Computed values

Pb2AlLiO6 (R3), neutral oxygen self-interstitial, supercell size: 40 atoms by DFT-r2SCAN → maximum atomic displacement in the host lattice 0.873 Å
TaAuO4 (P2_1/c) by r²SCAN+rVV10 → calculated smallest direct gap 1.09 eV
CoMg2Sc (P4mm) by r²SCAN+SOC → local orbital moment on Co for spin quantisation along the c axis 0.042 μ_B, Sc orbital magnetic moment (spin quantization axis along a) -0.005 μ_B, Co orbital magnetic moment (spin quantization axis along a) 0.051 μ_B
C12H7Br3O (P-1) by r²SCAN+rVV10 → n(Br 4p) per atom summed over filled states 5.0, VBM-referenced center of mass of the occupied Br 4p partial DOS -2.41 eV
Cr2S3 (P-1) by DFT-r2SCAN → mean atomic volume 17.1 Å³ per atom
Se (Cmcm) by HSE06+D3 → wavenumber of the lowest-lying optical phonon at the Brillouin zone centre (negative if imaginary) -69.38 1/cm
InW3 (P4/nmm) by DFT-r2SCAN → heat of formation 0.24 eV/atom
AuCu2La3 (P-3m1) by DFT-r2SCAN → real part of the relative permittivity at 633 nm -2.0, dielectric loss factor ε″ at 633 nm wavelength 16